DFT results

r²SCAN+rVV10 with HSE06 band edges gives O on F's site in Ca2BiF (P21/c) (in the growth that favours it most) (remark: further charges may be stable) a ΔHf (EF = E_VBM + Eg/2) of 0.34 eV.
DFT-r2SCAN predicts that Ba2NiAg3Si2 (P3m1, no. 156) (at 2 gigapascals) has a volumetric strain of -3.276 %.
DFT-r2SCAN gives Mn4Ni15Si (P4/mmm) a closest Ni–Ni contact distance of 2.43 Å, a Ni–Si nearest-neighbor distance of 2.43 Å and a Mn–Ni nearest-neighbor distance of 2.50 Å.
DFT-r2SCAN predicts that Pd8Ga2Te (C2/m, no. 12) has a principal EFG component Vzz at the Ga site of 1.96 ×10²¹ V/m², a Ga quadrupolar asymmetry parameter ηQ of 0.03, an absolute value of the nuclear quadrupole coupling constant of gallium of 8.12 MHz, a Ga NQR frequency ν_NQR (highest line) of 4.06 MHz, a principal EFG component Vzz at the Te site of 6.17 ×10²¹ V/m² and a Te quadrupolar asymmetry parameter ηQ of 0.88.
r²SCAN+U+rVV10 predicts that Cs4Ag2CuCdF12 (Pmmm, no. 47) has an average volume per atom of 16.8 Å3/atom.
N12 gives Ba2IrPtIn4 (Amm2, no. 38) (remark: doubtful) a D(E) averaged from about 0.2 eV below to about 0.2 eV above EF of 0.435 states/eV per atom.
DFT-r2SCAN predicts that SrAg2Al2(1 1 0) surface (P4/nmm, no. 129) (thickness t = 8.8 Å) has a mean nearest-neighbour distance of 2.742 Å, a film thickness (nucleus to nucleus) of 7.572 Å and a smallest interatomic separation of 2.575 Å.
r²SCAN with HSE06 band edges gives an aluminum substitutional on silicon (AlSi) in Ge2SiO6 (C2/c, no. 15) (remark: further charges may be stable) a number of unpaired electrons (q = 0) of 1 and a number of unpaired electrons (q = -1) of 0.00.